Crystal & Space group & Functional & Result \\
\hline
monoclinic Ra2Ca(BO3)2 & C2/m & r²SCAN shifted to the HSE06 gap & refractive index at 589 nm nearly normal to the ab plane 1.76; refractive index for 589 nm light polarised parallel to the b-axis 1.82; index of refraction at 589 nm along a principal axis tilted 10° from a 1.83 \\
monoclinic Ag2NpI8 & C2/m & r²SCAN+rVV10 shifted to the HSE06 gap & 589 nm refractive index along an indicatrix axis inclined at 8° to b 2.31; index of refraction at 589 nm along a principal axis tilted 25° from a 2.39; 589 nm refractive index for polarization 41° off the c-axis 3.08 \\
Ca4MgTe5 & R-3m & r²SCAN+rVV10 shifted to the HSE06 gap & no(589 nm) 2.66; refractive index along the c axis at 589 nm 2.67 \\
Ti2TaO6 & P42nm & r²SCAN+U shifted to the HSE06 gap & no(589 nm) 2.38; refractive index along the c axis at 589 nm 3.02 \\
Bi2CuScS5 & Cmc21 & r²SCAN shifted to the HSE06 gap with spin–orbit coupling & refractive index n along [100] at λ = 589 nm 3.74; refractive index for 589 nm light polarised parallel to the b-axis 3.57; refractive index along the c axis at 589 nm 3.64 \\
monoclinic LaGaSe2 & Pm & r²SCAN+rVV10 shifted to the HSE06 gap & 589 nm refractive index for polarization 4° off the c-axis 4.01; refractive index at 589 nm nearly normal to the bc plane 4.18; refractive index for 589 nm light polarised parallel to the b-axis 4.75 \\
monoclinic MoO2Br2 & Cc & r²SCAN+rVV10 shifted to the HSE06 gap & refractive index for 589 nm light polarised parallel to the b-axis 2.49; refractive index along the c axis at 589 nm 2.65; refractive index along a* (λ = 589 nm) 3.84 \\
orthorhombic Rb2Li3GaO4 & Ibam & r²SCAN shifted to the HSE06 gap & refractive index n along [100] at λ = 589 nm 1.70; refractive index for 589 nm light polarised parallel to the b-axis 1.71; refractive index along the c axis at 589 nm 1.71 \\
monoclinic RaSrP6 & Cm & r²SCAN shifted to the HSE06 gap & 589 nm refractive index for polarization 8° off the c-axis 3.31; refractive index for 589 nm light polarised parallel to the b-axis 3.60; refractive index at 589 nm nearly normal to the bc plane 3.71 \\
WCl6 & R-3 & r²SCAN+rVV10 shifted to the HSE06 gap & no(589 nm) 2.71; refractive index along the c axis at 589 nm 2.78 \\
orthorhombic V2O3F & Amm2 & r²SCAN+U shifted to the HSE06 gap & refractive index n along [100] at λ = 589 nm 3.37; refractive index for 589 nm light polarised parallel to the b-axis 3.63; refractive index along the c axis at 589 nm 3.07 \\
hexagonal FrLi(NH2)2 & P6_222 & r²SCAN shifted to the HSE06 gap & no(589 nm) 1.75; refractive index along the c axis at 589 nm 1.80 \\
monoclinic Li4MnSiO6 & C2 & r²SCAN+U shifted to the HSE06 gap & refractive index along c* at a wavelength of 589 nm 1.93; refractive index for 589 nm light polarised parallel to the b-axis 2.09; refractive index n along [100] at λ = 589 nm 2.10 \\
C11H11CaNO7 & P-1 & r²SCAN+rVV10 shifted to the HSE06 gap & 589 nm refractive index along an indicatrix axis inclined at 56° to b 1.59; 589 nm refractive index along an indicatrix axis inclined at 34° to b 1.85; index of refraction at 589 nm along a principal axis tilted 22° from a 1.92 \\
rhombohedral K2Cd(TeO3)2 & R-3m & r²SCAN shifted to the HSE06 gap & no(589 nm) 1.94; refractive index along the c axis at 589 nm 1.77 \\
C4H6N2O6 & P-1 & r²SCAN+rVV10 shifted to the HSE06 gap & 589 nm refractive index along an indicatrix axis inclined at 63° to b 1.49; 589 nm refractive index for polarization 37° off the c-axis 1.73; index of refraction at 589 nm along a principal axis tilted 29° from a 1.80 \\
monoclinic NiP5O14 & P2_1/c & r²SCAN+U shifted to the HSE06 gap & refractive index for 589 nm light polarised parallel to the b-axis 1.32; refractive index along a* (λ = 589 nm) 1.43; refractive index along the c axis at 589 nm 1.62 \\
trigonal NaPbYBr6 & P-31c & r²SCAN shifted to the HSE06 gap with spin–orbit coupling & no(589 nm) 2.08; refractive index along the c axis at 589 nm 2.07 \\
triclinic C7H6BFO2 & P-1 & r²SCAN+rVV10 shifted to the HSE06 gap & index of refraction at 589 nm along a principal axis tilted 29° from a 1.50; 589 nm refractive index along an indicatrix axis inclined at 31° to b 1.86; 589 nm refractive index for polarization 32° off the c-axis 1.93 \\
trigonal K3Be2PaO6 & P-3m1 & r²SCAN shifted to the HSE06 gap & no(589 nm) 1.73; refractive index along the c axis at 589 nm 1.74 \\
triclinic Ag2ZnAuCl6 & P1 & r²SCAN+rVV10 shifted to the HSE06 gap & 589 nm refractive index for polarization 13° off the c-axis 1.60; index of refraction at 589 nm along a principal axis tilted 47° from a 1.94; 589 nm refractive index along an indicatrix axis inclined at 35° to b 2.20 \\
hexagonal BiSF & P6_3mc & r²SCAN shifted to the HSE06 gap with spin–orbit coupling & no(589 nm) 3.15; refractive index along the c axis at 589 nm 3.44 \\
triclinic C4H5ON2I & P-1 & r²SCAN+rVV10 shifted to the HSE06 gap & 589 nm refractive index for polarization 24° off the c-axis 1.59; index of refraction at 589 nm along a principal axis tilted 33° from a 1.86; 589 nm refractive index along an indicatrix axis inclined at 13° to b 1.97 \\
monoclinic SrNi2F8 & C2 & r²SCAN+U shifted to the HSE06 gap & refractive index for 589 nm light polarised parallel to the b-axis 1.68; 589 nm refractive index for polarization 12° off the c-axis 1.76; index of refraction at 589 nm along a principal axis tilted 30° from a 1.84 \\